{"compound": "GaTi2", "space_group": "#194", "method": "r²SCAN", "unit-cell volume (Z = 2) [Å³]": 95.94}
{"compound": "beta-MoSi2", "space_group": "P6222", "method": "LDA", "unit-cell volume [Å³]": 117.1, "number of formula units Z": 3}
{"compound": "Se", "space_group": "P3121", "method": "r2SCAN+rVV10", "remark": "doubtful: it relaxed to a cell whose proportions differ from the given one's by over 8%", "unit-cell volume (3 atoms) [Å³]": 80.47}
{"compound": "Ag", "space_group": "Fm-3m", "method": "PBE", "unit-cell volume [Å³]": 72.02, "number of atoms in the cell": 4}